Formula & Space group & Method & Result \\
\hline
BaHg2F8 & I422, #97 & r²SCAN & energy above the convex hull 18 meV atom⁻¹; cohesive energy Ec 2.97 eV atom⁻¹; density ρ 5.73 g/cm3; formation enthalpy with spin-orbit coupling -2.070 eV atom⁻¹ \\
C14H16BrNO4 & P21, #4 & r2SCAN+rVV10 & energy above the convex hull 221 meV atom⁻¹; cohesive energy Ec 4.80 eV atom⁻¹; density ρ 1.65 g/cm3 \\